Calculations on Ga1 O2 Tl1 [No. 122] with r2SCAN+rVV10 (remark: with spin-orbit coupling) yield an energy relative to competing phases of 32 meV atom⁻¹.
With r2SCAN+rVV10, we obtain for Bi5As11O23 [P1] an energy relative to competing phases of 34 meV atom⁻¹.
Calculations on As1 Cu3 P1 [No. 164] with r2SCAN+rVV10 yield an energy relative to competing phases of 33 meV atom⁻¹ and a total DOS at the Fermi energy of 0.43 per eV per atom.
Calculations on Al20 Ga3 Nb5 Sc2 [No. 65] with r2SCAN yield an energy relative to competing phases of 32 meV atom⁻¹, an energy of cohesion of 4.44 eV/atom and a total DOS at the Fermi energy of 0.18 per eV per atom.
With r2SCAN, we obtain for Au1 Ga1 Ti2 [No. 123] an energy relative to competing phases of 20 meV atom⁻¹, an energy of cohesion of 4.39 eV/atom and a total DOS at the Fermi energy of 0.56 per eV per atom.
Calculations on Cd1 Hg3 O16 Pb1 Sn3 Zn4 [No. 1] with r2SCAN yield an energy relative to competing phases of 48 meV atom⁻¹ and an energy of cohesion of 3.65 eV/atom.
With r2SCAN, we obtain for Hf6 Mo2 Re6 W3 Zn1 [No. 5] an energy relative to competing phases of 22 meV atom⁻¹ and a total DOS at the Fermi energy of 0.58 per eV per atom.
With r2SCAN+rVV10, we obtain for O8 S2 Te1 [No. 15] an energy relative to competing phases of 19 meV atom⁻¹.